{"compound": "Cu2AlN2I", "space_group": "I-4m2", "method": "DFT-PBE", "volume of the unit cell (Z = 2) [Å³]": 166.3}
{"compound": "SrBi2", "space_group": "P21/m", "method": "r2SCAN+rVV10", "unit cell volume (Z = 2) [Å³]": 202.9}
{"compound": "NiO9P3", "space_group": "Pccn, #56", "method": "r2SCAN+U", "cell volume V (52 atoms) [Å³]": 626.6}
{"compound": "Ca2O8Zr3", "space_group": "C2/m, #12", "method": "r2SCAN0", "unit cell volume [Å³]": 368.2, "number of formula units Z": 2}
{"compound": "B2S2Te9", "space_group": "C2, #5", "method": "r2SCAN+D3(BJ)", "volume of the unit cell (Z = 2) [Å³]": 759.3, "volume per atom [Å³]": 29.21}
{"compound": "As2BaGa2", "space_group": "P2_1/c, #14", "method": "PET-OMat-S (machine-learned potential)", "volume of the unit cell (20 atoms) [Å³]": 538.6}
{"compound": "Al2Ir", "space_group": "P4/mmm, #123", "method": "PW91", "unit cell volume [Å³]": 52.43, "number of formula units Z": 1}
{"compound": "Al4CuIr3", "space_group": "Pmmm, #47", "method": "DFT-PBEsol", "unit-cell volume [Å³]": 106.5, "number of atoms in the cell": 8}
{"compound": "In2Se", "space_group": "R-3m", "method": "PET-MAD-S 1.6 (machine-learned potential)", "cell volume (hexagonal axes, 18 atoms) [Å³]": 502.4}
{"compound": "Au7NiPd", "space_group": "P-31m, #162", "method": "DFT-PBEsol", "unit cell volume [Å³]": 288.1, "number of atoms in the cell": 18, "volume per atom [Å³]": 16.01}
{"compound": "Co2Ga2Se5", "space_group": "P-3m1, #164", "method": "rVV10", "unit cell volume (Z = 1) [Å³]": 193.7}
{"compound": "Al3As2In3Sb4", "space_group": "P3m1, #156", "method": "DFT-r2SCAN", "volume of the unit cell [Å³]": 360.1, "number of formula units Z": 1, "volume per atom [Å³]": 30.01}
{"compound": "C3NZr6", "space_group": "C2, #5", "method": "PET-OMat-S (machine-learned potential)", "unit cell volume [Å³]": 309.2, "number of formula units Z": 2}
{"compound": "AlIrO4", "space_group": "I4_1md, #109", "method": "DFT-r2SCAN", "cell volume V [Å³]": 233.4, "number of formula units Z": 4, "volume per atom [Å³]": 9.726}
{"compound": "IrSn8", "space_group": "P-62m, #189", "method": "vdW-DF2", "unit cell volume (Z = 1) [Å³]": 282.6}
{"compound": "ordered Cd0.5Zn0.5Se", "space_group": "P3m1, #156", "method": "DFT-PBE", "volume of the unit cell [Å³]": 106.0, "number of atoms in the cell": 4, "volume per atom [Å³]": 26.51}